intermetallic AgZn6Ga5 (Pmmm, #47); r2SCAN meta-GGA; Vzz at the Ag nucleus -1.76 ×10²¹ V/m²; EFG asymmetry parameter η at the Ag site 0.12
Ag2In2SnS6 (silver indium tin sulfide) (C2/m, #12); r2SCAN meta-GGA; Vzz at the Ag nucleus -10.3 ×10²¹ V/m²; EFG asymmetry parameter η at the Ag site 0.23; Vzz at the In nucleus 8.03 ×10²¹ V/m²; EFG asymmetry parameter η at the In site 0.10; magnitude of CQ(In) 150 MHz; highest nuclear quadrupole resonance frequency of indium 25.0 MHz
Ir2ZnSi (P4/mmm); r2SCAN meta-GGA; Vzz at the Zn nucleus -0.21 ×10²¹ V/m²; EFG asymmetry parameter η at the Zn site 0.00; magnitude of CQ(Zn) 0.606 MHz; highest nuclear quadrupole resonance frequency of zinc 0.182 MHz; EFG asymmetry parameter η at the Si site 0.00
MnFe7(PO4)8 (Pm, #6); r2SCAN+U; Vzz at the Mn nucleus 2.79 ×10²¹ V/m²; EFG asymmetry parameter η at the Mn site 0.49; magnitude of CQ(Mn) 22.3 MHz; highest nuclear quadrupole resonance frequency of manganese 6.41 MHz
Y5SbSe5 (C2/m, #12); r2SCAN+rVV10; Vzz at the Sb nucleus 0.93 ×10²¹ V/m²; EFG asymmetry parameter η at the Sb site 0.83; magnitude of CQ(Sb) 12.2 MHz; highest nuclear quadrupole resonance frequency of antimony 3.32 MHz
Cs3NpSn2Te6 (cesium neptunium tin telluride) (C2/m, #12); r2SCAN+rVV10; Vzz at the Sn nucleus -1.02 ×10²¹ V/m²; EFG asymmetry parameter η at the Sn site 0.19
Ba2PdCuP2 (barium palladium copper phosphide) (P-6m2, #187); r2SCAN meta-GGA; Vzz at the Ba nucleus -10.2 ×10²¹ V/m²; EFG asymmetry parameter η at the Ba site 0.00; magnitude of CQ(Ba) 58.2 MHz; highest nuclear quadrupole resonance frequency of barium 29.1 MHz; Vzz at the Cu nucleus 10.3 ×10²¹ V/m²; EFG asymmetry parameter η at the Cu site 0.00
SrZrN2 (strontium zirconium nitride) (I-42d, #122); r2SCAN meta-GGA; Vzz at the Sr nucleus 9.07 ×10²¹ V/m²; EFG asymmetry parameter η at the Sr site 0.00; magnitude of CQ(Sr) 66.9 MHz; highest nuclear quadrupole resonance frequency of strontium 11.2 MHz; Vzz at the Zr nucleus 8.33 ×10²¹ V/m²; EFG asymmetry parameter η at the Zr site 0.00